Task: estimate the r2SCAN+rVV10 result for BiInSn2Te5 (Cmc21).
Answer: quadrupole coupling size (In) 84.7 MHz and highest NQR line (In) 13.5 MHz

Q: What does r²SCAN give for SrNiUSe3 (#63)?
A: The quadrupole coupling size (Ni) is 7.75 MHz and the highest NQR line (Ni) is 3.88 MHz.

Q: What does r2SCAN+rVV10 give for K2CaGeCl6 (R3)?
A: The quadrupole coupling size (Ge) is 1.97 MHz and the highest NQR line (Ge) is 0.328 MHz.

Task: estimate the r²SCAN result for NH4ScAs2O7 (#14).
Answer: quadrupole coupling size (Sc) 7.13 MHz and highest NQR line (Sc) 1.50 MHz